Computed values

1. zirconium titanium niobium oxide ZrTi2NbO8 [P-1, No. 2]: SevenNet-0 (machine-learned potential) unit cell volume (Z = 1) 141.5 Å³
2. La2W4SiGe3C2 [I4mm, No. 107]: DFT-PBEsol unit cell volume (24 atoms) 395.5 Å³
3. YHgBi [P4/nmm]: r2SCAN+rVV10 conventional cell volume 169.0 Å³, number of formula units Z 2, volume per atom 28.16 Å³
4. cubic HfO2 [Fm-3m]: DFT-PBE unit cell volume 128.6 Å³, number of atoms in the cell 12, volume per atom 10.72 Å³
5. indium gallium aluminum antimonide In3Ga3Al2Sb8 [R3m, No. 160]: PET-OMAD-S (machine-learned potential) cell volume (hexagonal axes) 1484 Å³, number of formula units Z 3
6. Ru-Ir compound Ru3Ir [P6_3/mmc, No. 194]: DFT-r2SCAN volume of the conventional unit cell (Z = 2) 109.2 Å³
7. Er-Pt-Bi compound Er5Pt2Bi [I4/mcm, No. 140]: DFT-r2SCAN volume of the unit cell (Z = 4) 804.8 Å³
8. PbSi2O5 [P2_1/c, No. 14]: DFT-HSE06 unit-cell volume 521.9 Å³, number of atoms in the cell 32, volume per atom 16.31 Å³
9. barium oxide BaO3 [P-42_1m, No. 113]: r2SCAN+rVV10 cell volume (8 atoms) 114.2 Å³, volume per atom 14.27 Å³
10. Ra-Ba-Pb compound RaBaPb [Pnma, No. 62]: r2SCAN+rVV10 cell volume V (Z = 4) 553.6 Å³, volume per atom 46.13 Å³
11. lithium strontium silver phosphide LiSr2AgP2 [Amm2, No. 38]: PET-OMat-S (machine-learned potential) conventional cell volume (Z = 8) 1107 Å³
12. TeO2 [P2_1/c, No. 14]: DFT-r2SCAN conventional cell volume 192.6 Å³, number of atoms in the cell 12
13. Y3BBi [Pm-3m, No. 221]: r2SCAN+rVV10 conventional cell volume (5 atoms) 126.5 Å³
14. PbGe2Si5 [Pmm2, No. 25]: MACE-MPA-0 (machine-learned potential) volume of the unit cell 186.5 Å³, number of formula units Z 1
15. gallium aluminum antimonide GaAl6Sb7 [R3m, No. 160]: DFT (LDA) unit cell volume (hexagonal axes) 1189 Å³, number of atoms in the cell 42
16. Sr2Zn2In2CdGa3 [C2, No. 5]: DFT-r2SCAN cell volume 462.9 Å³, number of formula units Z 2, volume per atom 23.14 Å³
17. In2PN [P-4m2, No. 115]: r2SCAN+D3(BJ)-ATM volume of the unit cell 80.18 Å³, number of atoms in the cell 4
18. In8P7As [R3]: PBE+D4 unit cell volume (hexagonal axes) 1128 Å³, number of formula units Z 3, volume per atom 23.50 Å³
19. Np-In compound NpIn3 [Pm-3m, No. 221]: DFT-HSE06 conventional cell volume 99.21 Å³, number of atoms in the cell 4
20. cadmium magnesium chloride CdMgCl4 [C2/m, No. 12]: PET-OMAD-S+D3(BJ) (machine-learned potential) volume of the conventional unit cell 266.3 Å³, number of atoms in the cell 12
21. TaSi5C6 [P3m1, No. 156]: DFT-PBEsol volume of the unit cell (Z = 1) 131.3 Å³
22. Na-Au compound Na3Au [Fm-3m, No. 225]: DFT-r2SCAN cell volume 380.3 Å³, number of atoms in the cell 16
23. scandium magnesium sulfide Sc2MgS [R-3m, No. 166]: DFT-r2SCAN unit cell volume (hexagonal axes) 258.0 Å³, number of formula units Z 3
24. Mg3ZnO4 [Pm-3m]: RPBE volume of the unit cell 81.01 Å³, number of atoms in the cell 8, volume per atom 10.13 Å³